DFT results

r²SCANh gives Ca$_{23}$GeSb$_8$(BO$_3$)$_8$ (space group #143) a conventional cell volume (64 atoms) of 1173 Å³.
MACE-MPA-0 (machine-learned potential) predicts that InSbSe2 (space group I4/mcm) has a conventional cell volume (Z = 4) of 472.0 Å³ and a volume per atom of 29.50 Å³.
SCAN+rVV10 predicts that GaYN2 (space group P-3m1) has a conventional cell volume (Z = 2) of 114.1 Å³.
PBE+D3 gives cubic CsGeI$_3$ a conventional cell volume of 217.7 Å³ and a number of atoms in the cell of 5.
SevenNet-l3i5 (machine-learned potential) gives PdCoOS (space group #160) a conventional cell volume (hexagonal axes) of 158.9 Å³ and a number of atoms in the cell of 12.
HSE predicts that Sr$_2$LuTaS$_6$ (space group #14) has a conventional cell volume of 916.8 Å³ and a number of formula units Z of 4.
r²SCAN+rVV10 gives U$_2$Ru$_5$PdC$_2$ (space group #123) a conventional cell volume (Z = 1) of 144.6 Å³.
GGA-PBE predicts that HgSbTe$_2$ (space group #187) has a conventional cell volume of 150.4 Å³ and a number of formula units Z of 1.
PET-OMAD-S (machine-learned potential) gives ordered Cd$_{0.5}$Zn$_{0.5}$S$_{0.25}$Te$_{0.75}$ (space group #160) a conventional cell volume (hexagonal axes) of 689.7 Å³ and a number of atoms in the cell of 24.
GGA-PBEsol gives ordered Si$_{0.25}$Ge$_{0.75}$ (space group #115) a conventional cell volume (4 atoms) of 88.77 Å³ and a volume per atom of 22.19 Å³.
GFN1-xTB (tight binding) predicts that Sn$_3$Si (space group #156) has a conventional cell volume of 122.7 Å³ and a number of formula units Z of 1.
GGA-PBE gives B1 PbTe a conventional cell volume of 282.5 Å³ and a number of formula units Z of 4.
CHGNet 0.3.0 (machine-learned potential) predicts that Sc$_2$O$_3$ (space group #160) has a conventional cell volume (hexagonal axes, Z = 3) of 188.1 Å³.
HSE12s predicts that Ni$_3$Fe$_3$Cu$_2$ (space group #65) (remark: doubtful: the cell isn't fully relaxed) has a conventional cell volume (16 atoms) of 205.8 Å³.
r²SCAN gives Zr$_4$CoP (space group #124) a conventional cell volume of 222.6 Å³ and a number of atoms in the cell of 12.
PET-OMat-S (machine-learned potential) gives ordered InP$_{0.8}$As$_{0.2}$ (space group #82) a conventional cell volume (20 atoms) of 541.1 Å³.